Rb2MgIBr3 [No. 12] | hybrid DFT (HSE06) | unit cell volume: 534.1 Å³ | number of atoms in the cell: 14 | volume per atom: 38.15 Å³